DFT results

Sc2Pd3Zn4 in C2/m; r2SCAN; elastic modulus c46 -17.4 GPa
CaIrGe2 in R-3m; PBEsol; average volume per atom 19.0 Å³ per atom
NaAg2InF6 in P2_1/c; r2SCAN; indium electric field gradient (V_zz) 1.41 ×10²¹ V/m²; In quadrupolar asymmetry parameter η_Q 0.86; In quadrupolar coupling constant C_Q (absolute value) 26.3 MHz; highest ν_NQR(In) 4.11 MHz
Sr2CaZn3 in P4/mmm; r2SCAN; Ca quadrupolar coupling constant C_Q (absolute value) 1.09 MHz; highest ν_NQR(Ca) 0.233 MHz
FePdNi in P-6m2; PBEsol; ΔH_f 0.03 eV per atom
elpasolite Rb2NaFeF6; r²SCAN+U; magnetization M 0.00 μB per atom
Ca3MgIn2 in P4/mmm; r2SCAN; magnesium electric field gradient (V_zz) 0.37 ×10²¹ V/m²; Mg quadrupolar asymmetry parameter η_Q 0.00; Mg quadrupolar coupling constant C_Q (absolute value) 1.80 MHz; highest ν_NQR(Mg) 0.541 MHz; indium electric field gradient (V_zz) -1.91 ×10²¹ V/m²; In quadrupolar asymmetry parameter η_Q 0.00
Si2BAs in I-42d, electrons; r²SCAN + SOC (remark: The undoped crystal's own electrons and holes change the coefficient by 10 μV/K or more up to 10¹⁸ per cm³ at 300 K, up to 10¹⁹ at 600 K and up to 10²⁰ at 900 K, and the second set's often at heavier doping and lower temperature too. Those values hang on the gap, and on giving electrons and holes the same relaxation time. r2SCAN usually makes a gap too narrow. HSE06 gives these bands a gap of 0.58 eV); maximum power factor per unit relaxation time (PF/τ) at room temperature 9.6 ×10¹⁰ W/(m K² s); maximum power factor per unit relaxation time (PF/τ) at 600 K 22 ×10¹⁰ W/(m K² s); maximum power factor per unit relaxation time (PF/τ) at 900 K 34 ×10¹⁰ W/(m K² s)
C8H7N3O in P2_1/c; r²SCAN+rVV10; average volume per atom 9.3 Å³ per atom
hexagonal Si3N4 (0001) grown on GaP (111)A, lattice match 2; r²SCAN+rVV10 with HSE06 band edges; valence band step from GaP to Si3N4 -0.407 eV; conduction band step from GaP to Si3N4 3.17 eV
Rh3CuGa4 in I4/mmm; r2SCAN; imaginary dielectric function ε_2 (interband only) at 3 eV 12; imaginary dielectric function ε_2 (interband only) at 5 eV 7.1
V2Ru3Ir in P2/m; r2SCAN (remark: metallic, and in good metals electrons carry most of the heat); B/G 2.25; longitudinal elastic wave velocity (v_l) 6.23 km/s; transverse speed of sound 3.29 km/s; Debye-averaged speed of sound 3.68 km/s; Debye temperature T_D 459 K; minimum phonon thermal conductivity 1.3 W/(m·K)
LaPt2Si2 in P4/nmm, (1 1 2) surface; r2SCAN; workfunction 3.80 eV
ZrAu2 in I4/mmm; MACE-MPA-0 (machine-learned potential); lowest zone-centre optic mode frequency (negative when imaginary) 90.12 cm⁻¹
LaAgMo2O8 in I-4, mobile electrons; HSE06 + SOC; maximum power factor per unit relaxation time (PF/τ) at room temperature 9.2 ×10¹⁰ W/(m K² s); maximum power factor per unit relaxation time (PF/τ) at 600 K 17 ×10¹⁰ W/(m K² s); maximum power factor per unit relaxation time (PF/τ) at 900 K 24 ×10¹⁰ W/(m K² s)
Na2Sn(BO3)2 in R-3; r2SCAN; B/G 1.87; longitudinal elastic wave velocity (v_l) 6.39 km/s; transverse speed of sound 3.57 km/s; Debye-averaged speed of sound 3.97 km/s; Debye temperature T_D 536 K; minimum phonon thermal conductivity 1.5 W/(m·K)
CuNbO3 in C2/m, O_i center; r²SCAN with HSE06 band edges; number of unpaired electrons in the -1 charge state 1; number of unpaired electrons in the -2 charge state 0.00
zinc-blende MgTe; BLYP; calculated minimum direct band gap 2.315 eV [expt.: band gap 3.4 eV (zincblende, direct, low temperature)]
ScIn2AlN4 in I-4; HSE06; calculated bandgap 2.86 eV
BaO4 in P2/m, on the lattice of CaO4; LDA; lowest zone-centre optic mode frequency (negative when imaginary) -255.0 cm⁻¹
Co3Ni in Pm-3m; r2SCAN; cobalt electric field gradient (V_zz) 0.68 ×10²¹ V/m²; Co quadrupolar asymmetry parameter η_Q 0.00; Co quadrupolar coupling constant C_Q (absolute value) 6.86 MHz; highest ν_NQR(Co) 1.47 MHz; nickel electric field gradient (V_zz) 0.00 ×10²¹ V/m²
Zr3RuAl3Sn2 in P-62m; PBEsol+DMFT; maximum PM-phase persistent d-shell moment 0.079 μ_B; largest instantaneous d-shell magnetic moment 1.443 μ_B; quasi-particle mass in units of the bare band mass 1.016
Na3RhPu3S8 in R-3m; HSE06; calculated E_g (one spin channel) 2.63 eV
InSn2Sb in R3m; r²SCAN+rVV10; magnetization M 0.00 μB per atom